DFT results

| compound | symmetry | theory | result |
|---|---|---|---|
| BiTa2S7 | C2/m | r²SCAN+rVV10 | unit-cell volume 812.4 Å³; number of formula units Z 4 |
| Li2Zr7S9 | P3m1 | PBEsol | unit-cell volume (Z = 1) 307.6 Å³ |
| C6H10Br2HgN2S4 | P-1 | HSE06+D3 | unit-cell volume (Z = 2) 721.4 Å³ |
| BaF5Sc | P4/nmm, no. 129 | r²SCAN+rVV10 | unit-cell volume 194.6 Å³; number of atoms in the cell 14 |
| Cr5PbS8 | C2/m, no. 12 | r2SCAN | unit-cell volume 527.0 Å³; number of atoms in the cell 28 |
| SnSiGe2 | I-42d | LDA | unit-cell volume 377.3 Å³; number of formula units Z 4; volume per atom 23.58 Å³ |
| InSe2Ta | P-6m2, no. 187 | PBEsol | unit-cell volume (4 atoms) 91.72 Å³; volume per atom 22.93 Å³ |
| AgMg4Y3 | P4/mmm, no. 123 | r2SCAN | unit-cell volume 201.8 Å³; number of formula units Z 1; volume per atom 25.23 Å³ |